First-principles data

MnPtZn [Imm2, #44]
functional: DFT (r2SCAN)
log moment slope with log volume: 0.42
hydrostatic bulk modulus: 151 GPa

stannite Cu2ZnGeSe4, Cu-site vacancy
functional: hybrid DFT (HSE06)
transition level above valence band (0/-1): 0.04 eV
transition level below conduction band (0/-1): 0.89 eV

monoclinic NaN3
functional: DFT (PBEsol)
volume: 14.6 Å³ per atom

La2RhPd4Sb3 [P-4m2]
functional: DFT (r2SCAN)
interband ε2 (0.5 eV): 53
interband ε2 (0.75 eV): 39
interband ε2 (1 eV): 30
interband ε2 (1.25 eV): 21
interband ε2 (1.5 eV): 19
interband ε2 (2 eV): 12

NaBa4Ta3O12 [Im-3m], +3% shear strain between [110] and [001]
functional: DFT (r2SCAN)
remark: doubtful: the result may have an error that comes from the set-up or the analysis
hole mass (harmonic mean over directions): 1.116 m_e

Hf3TiN4 [R-3m]
functional: DFT (r2SCAN)
net moment: 0.00 μB per atom

4H-SiC [P63mc], Mg on Si's site next to interstitial C
functional: DFT (r2SCAN)
remark: Mg_Si–C_i(+2) can rearrange into a lower defect; Mg_Si–C_i can rearrange into a lower defect
binding energy (positive if they attract) (Mg_Si(0) + C_i(+2) → Mg_Si–C_i(+2)): 2.26 eV

langbeinite-type Ba2Zr2Si3O12
functional: DFT (r2SCAN)
energy above hull: 23 meV/atom
cohesive energy: 6.70 eV/atom
density: 4.42 g/cm³

Zn3P2S8 [P-4n2, #118], mobile electrons
functional: HSE06 with spin–orbit coupling
Seebeck coefficient at 300 K (doping 1e+18 per cm³): -530 μV/K
Seebeck coefficient at 300 K (doping 1e+19 per cm³): -333 μV/K
Seebeck coefficient at 300 K (doping 1e+20 per cm³): -150 μV/K

F-43m ZnSe(110) on R-3m Bi2Se3(0001), fit 2
functional: r²SCAN+rVV10 with HSE06 band edges
valence offset (film less substrate): -0.307 eV
conduction offset (film less substrate): 1.81 eV

LaYCu2GeSi [P3m1, #156]
functional: DFT (r2SCAN)
electrons per atom (filled shells, Si 3p): 3.4
band centre from the Fermi level (filled shells, Si 3p): -2.41 eV

film of hcp Er(0001) on monoclinic Cu2SiS3(010)
functional: r²SCAN+rVV10 with HSE06 band edges
remark: this method failed a lab check: a barrier's change between two metals on one substrate; 4f levels left out
electron barrier: 1.06 eV
hole barrier: 1.45 eV

K3ThU2O9 [P3m1, #156]
functional: r²SCAN+U
electron density of states mass: 27 m_e
effective density of conduction states at 300 K: 3.6e+21 per cm³
distance to the next conduction band of its spin: 0.46 eV
distance to the conduction bottom of the other spin: 0.03 eV
hole density of states mass: 25 m_e
effective density of valence states at 300 K: 3.1e+21 per cm³

Cu2CdSiS4 [Pmn21], In on Cd's site
functional: DD-RSH-CAM
transition level above valence band (+1/0): 2.16 eV
transition level below conduction band (+1/0): 0.84 eV
transition level above valence band (0/-1): 2.26 eV
transition level below conduction band (0/-1): 0.74 eV

KCu2NbSe4 [Ama2, #40]
functional: hybrid DFT (HSE06)
calculated band gap: 2.27 eV

CrFeCoGe [F-43m, #216]
functional: DFT (r2SCAN)
remark: doubtful: the cells may be in different spin or electronic states, so their differences needn't come from the stated change
lowest optical phonon at the zone centre (negative if imaginary): 191.3 cm⁻¹

HfAsS [Immm, #71]
functional: DFT (r2SCAN)
unscreened plasma energy of free electrons: 1.96 eV
least unscreened plasma energy over polarisations: 0.86 eV
lowest plasmon: 21.05 eV
sunlight absorbed by an opaque piece: 57 %
daylight through a 10 nm film: 30 %
width of hyperbolic range: 0.24 eV

Na2SnTeO6 [P-31c, #163]
functional: DFT (r2SCAN)
shear modulus: 21.4 GPa
Young's modulus: 58.3 GPa
Poisson ratio: 0.36
density: 4.88 g/cm³
hydrostatic bulk modulus: 60.7 GPa
universal anisotropy index: 5.8

CuAg4Au4 [I4/mmm]
functional: DFT (r2SCAN)
mean Bader charge (Cu): 0.35 e
mean Bader charge (Ag): 0.16 e
mean Bader charge (Au): -0.25 e

BaTe3O7 [P2_1/c, #14]
functional: Boltzmann equation in r²SCAN
share of the lattice thermal conductivity that is tunnelling between modes at 300 K by the Boltzmann equation in r2SCAN: 41.61 %
ratio of the best direction's lattice thermal conductivity to the worst's at 300 K by the Boltzmann equation in r2SCAN: 1.41
lattice thermal conductivity in its worst direction at 300 K by the Boltzmann equation in r2SCAN: 0.90 W/(m K)
mean width of the phonons, as a share of their frequency, at 300 K by the Boltzmann equation in r2SCAN: 3.94 %
mean lattice thermal conductivity at 300 K by the Boltzmann equation in r2SCAN: 1.03 W/(m K)

BaNiSn6 [R-3m]
functional: DFT (r2SCAN)
energy of formation: -0.22 eV per atom

GaVF6 [R-3, #148], at 300 K
functional: r²SCAN+U
lattice thermal conductivity within one 100 nm grain (a): 6.5 W/(m K)
lattice thermal conductivity within one 100 nm grain (b): 6.5 W/(m K)
lattice thermal conductivity within one 100 nm grain (c): 8.8 W/(m K)

CaGeSeO6 [P312, #149]
functional: SevenNet-0 (machine-learned potential)
energy of formation: -1.63 eV per atom

GaxMo1−xN (x = 0.875) [P6_3mc, #186], disordered solid solution
functional: hybrid DFT (HSE06)
calculated band gap: 0.87 eV

Cs3Cu2CdCl9 [C2/m, #12]
functional: r²SCAN+U+rVV10
electrons per atom (filled shells, Cs 5p): 6.0
band centre from the valence band top (filled shells, Cs 5p): -6.03 eV
electrons per atom (filled shells, Cu 3d): 9.4
band centre from the valence band top (filled shells, Cu 3d): -3.46 eV
electrons per atom (filled shells, Cd 4d): 10
band centre from the valence band top (filled shells, Cd 4d): -7.21 eV

VNb4 [R-3m, #166], on the lattice of VMo4
functional: DFT (PBEsol)
resistivity times mean free path, ρλ (along c): 4.171 10⁻¹⁶ Ω m²

Ni6In2C [Fm-3m, #225]
functional: DFT-LDA
density of states within about 0.2 eV of the Fermi level: 0.656 states/eV per atom

kesterite-type Cu2ZnSnSe4, at 300 K
functional: DFT (r2SCAN)
median free path (heat carriers): 220 nm
median speed (heat carriers): 2.3 km/s
median lifetime (heat carriers): 110 ps

(NH4)2BeF4 [Pnma, #62]
functional: r²SCAN+rVV10
energy above hull: 0.0 meV/atom
cohesive energy: 3.88 eV/atom
density: 1.78 g/cm³

FexMn1−xAl6 (x = 0.5) [Cmcm, #63], disordered solid solution
functional: DFT (r2SCAN)
energy of formation: -0.12 eV per atom

Ba2AgTaO6 [Fm-3m, #225]
functional: DFT (r2SCAN)
rms displacement along one axis at 0 K (Ag): 0.031 Å
rms displacement along one axis at 0 K (Ba): 0.036 Å
rms displacement along one axis at 0 K (Ta): 0.027 Å
rms displacement along one axis at 0 K (O): 0.063 Å

BaSiTeO6 [P312, #149]
functional: DFT (r2SCAN)
volume: 14.0 Å³ per atom